{"compound": "ScAl₃C₃", "space_group": "#194", "system": "Al self-interstitial, at the defect's most favorable μ limit", "method": "r²SCAN with HSE06 band edges", "remark": "further charges may be stable", "formation energy with Fermi level at valence band top (charge +3) [eV]": 1.10, "formation energy with Fermi level at valence band top (charge +2) [eV]": 1.83, "formation energy with Fermi level at valence band top (charge +1) [eV]": 2.56, "formation energy with Fermi level at valence band top (charge 0) [eV]": 3.31}